DFT results

## Na2ReF7 (space group C2/c)
DFT (r2SCAN) results
E above hull: 2 meV atom⁻¹
atomisation energy per atom: 4.26 eV atom⁻¹
mass per unit volume: 4.67 g cm⁻³
formation energy per atom including spin-orbit coupling: -2.668 eV atom⁻¹

## GdY(PO4)2 (space group I-4m2)
DFT (r2SCAN) results
E above hull: 2 meV atom⁻¹
atomisation energy per atom: 6.41 eV atom⁻¹
mass per unit volume: 4.95 g cm⁻³

## AcAgS2 (space group P-421m)
r²SCAN+rVV10 results
E above hull: 94 meV atom⁻¹
atomisation energy per atom: 4.88 eV atom⁻¹
mass per unit volume: 6.19 g cm⁻³
formation energy per atom including spin-orbit coupling: -1.588 eV atom⁻¹

## NiP2O7 (space group C2)
r²SCAN+U results
E above hull: 226 meV atom⁻¹
mass per unit volume: 3.31 g cm⁻³

## NiP5O14 (space group P21/c)
r²SCAN+U results
E above hull: 64 meV atom⁻¹
mass per unit volume: 2.88 g cm⁻³

## C7H13Cl2N3OPt (space group P-1)
r²SCAN+rVV10 results
E above hull: 158 meV atom⁻¹
atomisation energy per atom: 4.42 eV atom⁻¹
mass per unit volume: 2.57 g cm⁻³
formation energy per atom including spin-orbit coupling: -0.329 eV atom⁻¹

## Cs4NiP2S8 (space group P-1)
r²SCAN+rVV10 results
E above hull: 0.0 meV atom⁻¹
atomisation energy per atom: 3.68 eV atom⁻¹
mass per unit volume: 3.40 g cm⁻³

## RbTl2In3Br6 (space group C2/m)
r²SCAN+rVV10 results
E above hull: 60 meV atom⁻¹
atomisation energy per atom: 2.83 eV atom⁻¹
mass per unit volume: 5.03 g cm⁻³
formation energy per atom including spin-orbit coupling: -0.932 eV atom⁻¹

## K3Ba2RuO6 (space group C2/m)
DFT (r2SCAN) results
E above hull: 36 meV atom⁻¹
atomisation energy per atom: 4.41 eV atom⁻¹
mass per unit volume: 4.62 g cm⁻³

## CuMo2O7 (space group P2/c)
DFT (r2SCAN) results
E above hull: 54 meV atom⁻¹
atomisation energy per atom: 5.27 eV atom⁻¹
mass per unit volume: 4.01 g cm⁻³

## Ca2CdAs2 (space group Cmc21)
r²SCAN+rVV10 results
E above hull: 0.0 meV atom⁻¹
atomisation energy per atom: 3.50 eV atom⁻¹
mass per unit volume: 4.54 g cm⁻³

## Rb2Mg5Sb4 (space group Cmcm)
r²SCAN+rVV10 results
E above hull: 0.0 meV atom⁻¹
atomisation energy per atom: 2.65 eV atom⁻¹
mass per unit volume: 3.88 g cm⁻³
formation energy per atom including spin-orbit coupling: -0.656 eV atom⁻¹

## KNiFe(PO4)2 (space group P21/c)
r²SCAN+U results
E above hull: 0.0 meV atom⁻¹
mass per unit volume: 3.45 g cm⁻³

## Rb5SbO4F2 (space group Amm2)
DFT (r2SCAN) results
E above hull: 19 meV atom⁻¹
atomisation energy per atom: 3.68 eV atom⁻¹
mass per unit volume: 3.93 g cm⁻³
formation energy per atom including spin-orbit coupling: -2.065 eV atom⁻¹

## antiperovskite Ca3PbO (space group Pm-3m)
DFT (r2SCAN) results
E above hull: 0.0 meV atom⁻¹
atomisation energy per atom: 4.15 eV atom⁻¹
mass per unit volume: 5.04 g cm⁻³
formation energy per atom including spin-orbit coupling: -1.772 eV atom⁻¹

## Ba2TiO3(TeO3) (space group R3)
DFT (r2SCAN) results
E above hull: 102 meV atom⁻¹
atomisation energy per atom: 5.46 eV atom⁻¹
mass per unit volume: 5.97 g cm⁻³
formation energy per atom including spin-orbit coupling: -2.644 eV atom⁻¹

## BaAgPuSe3 (space group Cmcm)
r²SCAN+rVV10 results
E above hull: 0.0 meV atom⁻¹
atomisation energy per atom: 4.56 eV atom⁻¹
mass per unit volume: 7.33 g cm⁻³
formation energy per atom including spin-orbit coupling: -1.678 eV atom⁻¹

## NiPd3S4 (space group P42/m)
DFT (r2SCAN) results
E above hull: 0.0 meV atom⁻¹
atomisation energy per atom: 4.08 eV atom⁻¹
mass per unit volume: 6.28 g cm⁻³

## Rb3CeDy3Se8 (space group R-3m)
r²SCAN+rVV10 results
remark: 4f levels left out
E above hull: 25 meV atom⁻¹
mass per unit volume: 5.25 g cm⁻³

## Na2NiIrO4 (space group P2/m)
r²SCAN+U results
E above hull: 3 meV atom⁻¹
mass per unit volume: 7.01 g cm⁻³
formation energy per atom including spin-orbit coupling: -1.419 eV atom⁻¹

## K3Tl4InBr8 (space group R-3m)
r²SCAN+rVV10 results
E above hull: 28 meV atom⁻¹
atomisation energy per atom: 2.95 eV atom⁻¹
mass per unit volume: 4.93 g cm⁻³
formation energy per atom including spin-orbit coupling: -1.240 eV atom⁻¹

## C10H10F4N3NbO (space group Cc)
r²SCAN+rVV10 results
E above hull: 167 meV atom⁻¹
atomisation energy per atom: 5.15 eV atom⁻¹
mass per unit volume: 2.10 g cm⁻³

## C14H17NO (space group P-1)
r²SCAN+rVV10 results
E above hull: 175 meV atom⁻¹
atomisation energy per atom: 4.79 eV atom⁻¹
mass per unit volume: 1.31 g cm⁻³

## NaBa3NpO6 (space group R-3c)
DFT (r2SCAN) results
E above hull: 0.0 meV atom⁻¹
atomisation energy per atom: 5.58 eV atom⁻¹
mass per unit volume: 6.50 g cm⁻³
formation energy per atom including spin-orbit coupling: -2.997 eV atom⁻¹